Simulation summary

Calculations on amorphous Co81B19 with r2SCAN (remark: a learned potential made the glass) yield a density of 8.410 g/cm³, a mean coordination of 12.16, a mean bond length of 2.405 Å and a formation energy of 0.044 eV/atom.